Simulation summary

DFT (r2SCAN) gives Mg3Y4 [I4/mmm, #139] an interband ε2 (0.5 eV) of 62, an interband ε2 (0.75 eV) of 46, an interband ε2 (1 eV) of 33, an interband ε2 (1.25 eV) of 28, an interband ε2 (1.5 eV) of 22 and an interband ε2 (2 eV) of 17.

DFT (r2SCAN) predicts that GaZr2Y [Cmcm, #63] has an interband ε2 (3 eV) of 13 and an interband ε2 (5 eV) of 6.0.

DFT (r2SCAN) predicts that NiAuSn6 [R-3] has an interband ε2 (3 eV) of 10 and an interband ε2 (5 eV) of 3.3.

DFT (r2SCAN) predicts that RuLa2P [Amm2, #38] has an interband ε2 (3 eV) of 11 and an interband ε2 (5 eV) of 8.6.